First-principles data

According to DFT (r2SCAN), KLiCrO4 [Pna21] has a mean electron effective mass of 14.00 m_e. According to DFT-PBEsol, Pb3ZnS2Te2 [R3m] has a mean electron effective mass of 0.55 m_e. According to SCAN+rVV10, Na2PbI4 [Imma] (Imma order with 62% unlike pairs) has a mean electron effective mass of 0.20 m_e. At the r2SCAN+rVV10 level, Cs5H4Br [C2/m] shows a mean electron effective mass of 1.00 m_e. At the r2SCAN+U level, Sr4MnRuO8 [Cmmm] shows a mean electron effective mass of 6.50 m_e. At the DFT (r2SCAN) level, Na2La2Se3S [Cm] (remark: doubtful) shows a mean electron effective mass of 0.63 m_e. According to r2SCAN+U, LiMoO2 [C2/m] has a mean electron effective mass of 4.60 m_e. According to r2SCAN+U, NiNb2O6 [P-1] has a mean electron effective mass of 3.10 m_e. According to r2SCAN+rVV10, C12H19N3O2 [P-1] has a mean electron effective mass of 8.10 m_e. At the rVV10 level, C2H4N2Te2 [P21/c] shows a mean electron effective mass of 1.17 m_e. According to DFT (r2SCAN), RbNa2LiH4 [Cmcm] has a mean electron effective mass of 0.63 m_e. According to DFT (r2SCAN), Sr2Ti2SbAsOF2 [I4mm] has a mean electron effective mass of 0.60 m_e. At the DFT-PBEsol level, TlInPbBr2I2 [Cm] shows a mean electron effective mass of 0.54 m_e. At the mTASK level, Mg2GeSiP4 [I-4] shows a mean electron effective mass of 0.60 m_e. According to HSE12s, Be2CuGaS4 [I-42m] has a mean electron effective mass of 0.41 m_e. At the rev-vdW-DF2 level, H2Ca2O3 [P-3m1] (+0.8% uniaxial strain along [11-20]) shows a mean electron effective mass of 0.52 m_e.